Cu2SmLiP2 (P-3m1, trigonal) was studied in DFT-r2SCAN, where its permittivity at 633 nm (ε1) equals 8.4 and its permittivity at 633 nm (ε2) equals 14.
NaBrO3 (P2_13, cubic) was studied in HSEsol, where its Debye temperature equals 319 K. In experiments on it, the Debye temperature is 247 K.
Within r²SCAN+rVV10, amorphous In2O3-doped SnO2 (11.1 mol% In2O3) (remark: a learned potential made the glass) is found to have a mean Born charge (In) of 3.40 e, a mean Born charge (O) of -2.08 e and a mean Born charge (Sn) of 4.08 e.
Within DFT-HSE06, SrGeAs2O8 (C2/m, monoclinic) is found to have a calculated band gap of 4.96 eV.